{"formula": "Gd₂WO₆", "sg": "No. 19", "case": "interstitial Co atom (Coᵢ)", "xc": "DFT-r2SCAN", "interstitial cobalt binding energy [eV]": -2.61, "ΔV on adding one Co atom [Å^3]": 5.6, "M_tot(host cell + one Co atom) − M_tot(host cell) [μ_B]": 1}